DFT results

With r2SCAN meta-GGA, we obtain for Nb6FeCo (Pm-3) a d ln M/d ln V of 2.05 and a bulk modulus of 179 GPa.
Calculations on monoclinic Au6Zr2Hf (C2/m, #12) with r2SCAN meta-GGA yield a N(EF) of 0.46 per eV per atom.